Q: What does r2SCAN give for Mo2Si3C5 (R3m) (+2% biaxial strain in the (0001) plane)?
A: The lattice parameter a is 3.170 Å, the unit-cell parameter c is 40.00 Å, the mass density is 4.810 g cm⁻³, the average nearest-neighbor distance is 1.936 Å, the shortest C nearest-neighbour distance is 1.897 Å and the distance from C to its farthest first-shell neighbor is 2.115 Å.